Calculations on Zn6TeS5 in P31m with PBE0 yield a theoretical bandgap energy of 3.59 eV.
With DFT-r2SCAN, we obtain for CaPt3O6 in Immm a formation energy of -1.10 eV per atom.
Calculations on CaMgCu intermetallic in P4/nmm with DFT-PBEsol yield a compression modulus of 42 GPa.
Calculations on the (100) face of calcium rhodium hydride Ca4Rh3H12 in Im-3m (terminated by a half layer of Ca4H2, with H beneath) with DFT-r2SCAN yield a mean in-plane tensile surface stress of 0.7 N/m.
With r²SCAN+rVV10, we obtain for the sodium mercury gallium bromide NaHgGaBr4 in C2/m an average atomic basin volume of sodium from Bader analysis of 10.3 Å³, an average atomic basin volume of mercury from Bader analysis of 39.8 Å³, an average atomic basin volume of gallium from Bader analysis of 12.5 Å³ and an average atomic basin volume of bromine from Bader analysis of 40.0 Å³.
Calculations on the lead cadmium tin telluride Pb4CdSnTe6 in P-3m1 with PET-MAD-S 1.6 (machine-learned potential) yield an isotropic shear modulus μ (Hill approximation) of 17.48 GPa, a Hill-averaged Young's modulus of 45.76 GPa, an elastic constant C11 of 58.74 GPa, an elastic constant C12 of 28.60 GPa, an elastic constant C13 of 31.63 GPa and an elastic constant C33 of 57.93 GPa.
With DFT-r2SCAN, we obtain for the strontium magnesium zinc antimonide Sr4MgZnSb4 in Cm (+1.5% biaxial strain in the (001) plane, other dimensions held) a theoretical minimum direct band gap of 1.046 eV.
Calculations on the (10-10) face of PrCuPb intermetallic in P63/mmc (terminated by a half layer of Pr, with CuPb beneath) with DFT-r2SCAN yield a mean in-plane tensile surface stress of 0.0 N/m.
Calculations on NiLiOF in Pmc21 with r²SCAN+U yield a V/N of 9.1 A^3/atom.
Calculations on SmTlP2Se6 in P21 with r²SCAN+rVV10 and r²SCAN (remark: signs depend on the cell's orientation) yield a piezoelectric stress coefficient e14 of 0.07 C m⁻², a piezoelectric stress coefficient e16 of -0.07 C m⁻², a piezoelectric stress coefficient e21 of -0.09 C m⁻², a piezoelectric stress coefficient e22 of -0.07 C m⁻², a piezoelectric stress coefficient e23 of -0.02 C m⁻² and a piezoelectric stress coefficient e25 of 0.07 C m⁻².
Calculations on La2Ni2Zn intermetallic in C2/c with DFT-r2SCAN yield a N_5d(EF) of La in states/(eV·La atom) of 0.81, a N_4f(EF) of La in states/(eV·La atom) of 0.086, a N_3d(EF) of Ni in states/(eV·Ni atom) of 0.42 and a N_3d(EF) of Zn in states/(eV·Zn atom) of 0.010.
Calculations on C2H18MnN2O12S2 in P-1 with r²SCAN+U+rVV10 yield a conduction-band effective mass of 0.81 m_e.
Calculations on CsFe(SO4)2 in P-3 with r²SCAN+U yield an average atomic basin volume of cesium from Bader analysis of 36.1 Å³, an average atomic basin volume of iron from Bader analysis of 7.5 Å³, an average atomic basin volume of sulfur from Bader analysis of 3.5 Å³ and an average atomic basin volume of oxygen from Bader analysis of 15.8 Å³.
Calculations on the rhodium zinc silicide Rh3Zn2Si2 in R-3m with DFT-r2SCAN yield an average interband dielectric loss factor ε″ over the 800–2500 nm band of 22.
With DFT-r2SCAN, we obtain for Al2Cu2PtNiHf2 in P-4m2 an unscreened plasma energy of the conduction electrons of 3.49 eV, a lowest plasmon excitation energy of 16.20 eV, a −ε1/ε2 at 633 nm of 0.07, a solar absorptance of an opaque sample of 48 %, a daylight transmittance of a 10 nm film of 35 % and a hyperbolic bandwidth of 0.00 eV.
With DFT-r2SCAN, we obtain for NbMo2Fe9 intermetallic in R-3m a ρλ along the worst axis of 15.5 ×10⁻¹⁶ Ω m² and a transport spin polarization of 28 %.